Crystal	Symmetry	System	Functional	Result
intermetallic YZn12	I4/mmm, tetragonal	-	r2SCAN	compression modulus 95 GPa
KCdFBrCl	Pm, monoclinic	Pm chemical order, 57% hetero-pairs	r2SCAN	atomic volume 27.2 Å^3/atom
strontium ruthenium oxide (SrRu2O6)	P-31m, trigonal	diffusion of interstitial strontium, ion charge: 2, path: the easiest that leads in all three directions	r²SCAN on a learned potential's paths	Em (3D) 3.14 eV
lead cadmium uranium oxide (PbCdUO6)	P312, trigonal	-	r2SCAN	compression modulus 155 GPa
Sr2MgGe2O7	P-42_1m, tetragonal	-	r2SCAN	average second-order on-site IFC of Sr atoms 100 N/m; average second-order on-site IFC of Mg atoms 236 N/m; average second-order on-site IFC of Ge atoms 609 N/m; average second-order on-site IFC of O atoms 242 N/m
β-Si3N4	-	oxygen-for-nitrogen substitution next to a hafnium-for-silicon substitution	HSE06	M_tot (q = +1) 0 Bohr magnetons; M_tot (q = -3) 0 Bohr magnetons
intermetallic Ca5YGa6	Immm, orthorhombic	-	r2SCAN	R(450 nm) 60 %; R(550 nm) 61 %; R(633 nm) 60 %; R(650 nm) 60 %
manganese rhodium sulfide (Mn2RhS4)	P4_122, tetragonal	-	r2SCAN	DOS effective mass md* of the conduction band 1.7 m_e; effective conduction band density of states (300 K) 5.7e+19 cm⁻³; splitting between the lowest CB and the next like-spin CB 0.00 eV; hole mass 5.8 m_e; hole density-of-states effective mass 12 m_e; effective DOS Nv (T = 300 K) 9.8e+20 cm⁻³